Computed values

Q: What does HSE06 with independent particles give for K2VF5 [P4/mmm]?
A: The Vd (HSE06 bands) is 74.7, the ε∞ (HSE06-IPA) is 1.97 and the HSE06 absorption coefficient at 193 nm is 0.67 per μm.